BaAg4Sb3 (P4/mmm) by r2SCAN+rVV10 → energy above hull (E_hull) 51 meV/atom, cohesive energy of the solid 3.22 eV per atom, DOS at E_F 0.30 per eV per atom, bare electronic specific heat coefficient γ 5.60 mJ/(mol K²), theoretical density 7.61 g/cm³, SOC-corrected formation energy -0.313 eV per atom
Sr₂InRhO₆ (Fm3̄m, cubic) by DFT-r2SCAN → energy above hull (E_hull) 37 meV/atom, cohesive energy of the solid 4.84 eV per atom, DOS at E_F 0.41 per eV per atom, bare electronic specific heat coefficient γ 9.7 mJ/(mol K²), theoretical density 6.20 g/cm³